| Compound | Space group | Functional | Mean imaginary part of the interband dielectric function from 800 to 2500 nm |
|---|---|---|---|
| Ti4Ru3Ga | P4/mmm | r2SCAN | 32 |